{"formula": "ThTeSeI2", "sg": "#12", "xc": "vdW-DF3-opt2", "total spin moment per formula unit [μB]": 0.00}
{"formula": "lead chromium fluoride PbCrF6", "sg": "#166", "xc": "LDA+U", "remark": "another spin order may be lower", "total spin moment [μB/formula unit]": 2.0}
{"formula": "VRuTe3", "sg": "R-3", "xc": "PBEsol+SOC", "remark": "another spin order may be lower", "total spin moment [μB/formula unit]": 1.53}
{"formula": "Co2GeSi", "sg": "#123", "xc": "WC", "remark": "another spin order may be lower", "magnetic moment [μB/formula unit]": 0.93}
{"formula": "CaNiAl4 intermetallic", "sg": "#63", "xc": "r2SCAN meta-GGA", "magnetic moment [μB/formula unit]": 0.00}
{"formula": "indium vanadium oxide InVO2", "sg": "#166", "xc": "DFT-LDA", "remark": "another spin order may be lower", "magnetic moment [μB/formula unit]": 1.66}
{"formula": "HfZr2 intermetallic", "sg": "#63", "xc": "r2SCAN meta-GGA", "net moment [μB/formula unit]": 0.00}
{"formula": "magnesium nickel chromium oxide MgNiCr3O8", "sg": "#4", "xc": "r2SCAN meta-GGA", "remark": "another spin order may be lower", "total magnetization [μB per formula unit]": 4.00}
{"formula": "MnNiSn intermetallic", "sg": "#194", "xc": "HSE06 hybrid DFT", "remark": "another spin order may be lower", "total spin moment per formula unit [μB]": 4.21}
{"formula": "Na4P2S6 (sodium hexathiohypodiphosphate)", "sg": "#12", "xc": "r²SCANh", "total magnetic moment per formula unit [μB]": 0.00}
{"formula": "wurtzite zinc selenide", "sg": "#186", "xc": "r²SCANh", "net magnetic moment [μB per formula unit]": 0.00}
{"formula": "magnesium protactinium iodide MgPaI6", "sg": "#12", "xc": "r²SCAN+rVV10", "magnetic moment [μB per formula unit]": 1.00}
{"formula": "TiVO4", "sg": "Cmmm", "xc": "GGA-PBEsol", "total magnetic moment [μB per formula unit]": 1.00}
{"formula": "manganese bismuth telluride MnBi2Te4", "sg": "#166", "xc": "LAK", "remark": "other calculations of this phase find no net moment", "magnetic moment per formula unit [μB]": 5.00}
{"formula": "copper cobalt fluoride CuCoF3", "sg": "#51", "xc": "r²SCAN+U", "net magnetic moment [μB/formula unit]": 0.00}
{"formula": "lead titanium fluoride PbTi2F10", "sg": "#2", "xc": "r2SCAN meta-GGA", "magnetic moment [μB per formula unit]": 0.00}